Calculated properties

We ran r²SCAN+U+rVV10 on KCu2HfBr8 (space group P-1) and found that its calculated bandgap is 0.29 eV.

When a V_Y center in CaY2ZrO6 (calcium yttrium zirconium oxide) (space group #146) (site 3a at 0 0 0.72) is calculated with r²SCAN with HSE06 band edges, the zero-phonon line energy E_ZPL for capture of an electron by the defect with charge -2 is 4.31 eV, the relaxation energy for electron capture in charge state -2 is 1.21 eV, the mean phonon energy ħω for electron capture at q = -2 is 49 meV, the Huang–Rhys factor (lower bound) for electron capture in the -2 charge state is 25.0, the classical electron capture barrier ΔE_b (initial charge -2) is 1.98 eV and the emission peak energy for radiative electron capture in charge state -2 is 3.10 eV.

We ran r2SCAN on intermetallic BaPd4Ag2 (space group #139) and found that its Drude plasma energy ħΩ_p is 3.45 eV, its rms Fermi velocity ⟨v_F²⟩^(1/2) is 4.96 ×10⁵ m/s, its ρλ is 21.8 ×10⁻¹⁶ Ω m², its minimum unscreened plasma frequency is 3.30 eV, its maximum Drude plasma frequency is 3.73 eV and its ρ_0λ along the best axis is 18.5 ×10⁻¹⁶ Ω m².

We ran r²SCAN+rVV10 on BaHf4Se8 (space group R-3m) and found that its electronic density of states at the Fermi level N(E_F) is 0.32 per eV per atom.

We ran r2SCAN on BaPt2Au (space group R-3m) and found that its volume is 25.4 Å³/atom.

We ran r2SCAN on intermetallic RhPd4In5 (space group #123) and found that its interband imaginary permittivity ε″ at 3 eV is 8.8 and its interband imaginary permittivity ε″ at 5 eV is 7.5.

We ran r2SCAN on YPtCuSi2 (yttrium platinum copper silicide) (space group #119) and found that its lightness (L*) is 72, its a* is 2, its yellowness (b*) is 2 and its CIELAB chroma is 3.

We ran r2SCAN on intermetallic Ga7Al5 (space group #12) and found that its bulk modulus K is 69 GPa.